Calculated properties

InAlF$_{4}$ (space group C2/c, #15); r2SCAN+rVV10; ΔH$_{f}$: -3.21 eV/atom